First-principles data

r²SCAN+U gives HgMoO₄ [No. 15] a unit cell volume of 330.5 Å³, a number of atoms in the cell of 24 and a volume per atom of 13.77 Å³.

HSE06 hybrid DFT gives BeSe₂Te₃Zn₄ [No. 8] a unit cell volume of 503.6 Å³ and a number of atoms in the cell of 20.